Crystal  Symmetry  System  Theory  Result
Ca2LaAgF8  I4/mmm  oxygen atom occupying a fluorine lattice site (O_{F})  the study of a defect (r2SCAN, along one configuration coordinate)  full width at half-maximum (FWHM) of the defect-related PL band at 300 K 0.77 eV; HR factor of the defect 33.9
PbSnTe2  R-3m  electrons  HSE06 + SOC  Seebeck coefficient at 600 K and a carrier concentration of 1e+18 cm⁻³ -29 μV/K; Seebeck coefficient at 600 K and a carrier concentration of 1e+19 cm⁻³ -161 μV/K; Seebeck coefficient at 600 K and a carrier concentration of 1e+20 cm⁻³ -107 μV/K